1. breithauptite (NiSb) [P63/mmc]: TPSS N(E) within ~0.2 eV of E_F 0.498 states/eV per atom, mean Fermi speed 6.292 10⁵ m/s
2. omega-phase Zr: DFT (PBE) N(E) within ~0.2 eV of E_F 0.997 states/eV per atom, mean Fermi speed 3.253 10⁵ m/s
3. AlAgLi2 [F-43m]: optB88-vdW N(E) within ~0.2 eV of E_F 0.327 states/eV per atom, mean Fermi speed 10.00 10⁵ m/s
4. Cu3Au-type Pt3Mn, (111) slab, 11.2 Å film: optB86b-vdW (remark: doubtful) N(E) within ~0.2 eV of E_F 0.928 states/eV per atom
5. InGaNSb [R3m], (11-20) surface, 5.8 Å film: DFT (PBEsol) (remark: doubtful) N(E) within ~0.2 eV of E_F 0.139 states/eV per atom
6. Pt2Mo-type Ni2V [Immm]: DFT-LDA N(E) within ~0.2 eV of E_F 0.813 states/eV per atom, mean Fermi speed 3.658 10⁵ m/s
7. LaRh2Si2 [I4/mmm]: DFT (PBEsol) N(E) within ~0.2 eV of E_F 0.519 states/eV per atom, modulus of rigidity (Hill average) 87.42 GPa, VRH-averaged elastic modulus E 218.1 GPa, elastic stiffness c11 249.7 GPa, elastic stiffness c12 125.5 GPa, elastic stiffness c13 93.92 GPa
8. Ti2AlN [P63/mmc], -3% biaxial strain in the (0001) plane, other dimensions held: BLYP N(E) within ~0.2 eV of E_F 0.469 states/eV per atom, strain energy per atom 28.39 meV/atom, mean in-plane stress σ_∥ (positive = tensile) -11.84 GPa